PBE0 gives the H–S complex (H_i–S_O) in monoclinic HfO2 (space group P21/c, monoclinic) (remark: S_O–H_i(+7) is lower with its parts further apart; S_O–H_i(+7) may not be converged; the host may rearrange around S_O(+6); S_O(+6) may not be converged; a level of S_O–H_i may be missing) an E_bind ((S_O-H_i)^{•••••••} formed from S_O^{••••••} + H_i^{•}, positive = bound) of -0.93 eV.

HSE gives an oxygen divacancy (V_O–V_O) in baddeleyite (ZrO2) an E_bind ((V_O-V_O)^{••••} formed from V_O^{••} + V_O^{••}, positive = bound) of -0.67 eV, an E_bind ((V_O-V_O)^{•••} formed from V_O^{•} + V_O^{••}, positive = bound) of -0.34 eV, an E_bind ((V_O-V_O)^{••} formed from V_O^{•} + V_O^{•}, positive = bound) of -0.21 eV, an E_bind ((V_O-V_O)^{•} formed from V_O^{×} + V_O^{•}, positive = bound) of 0.06 eV, an E_bind ((V_O-V_O)^{×} formed from V_O^{×} + V_O^{×}, positive = bound) of 0.04 eV and an E_bind ((V_O-V_O)′ formed from V_O′ + V_O^{×}, positive = bound) of 0.26 eV.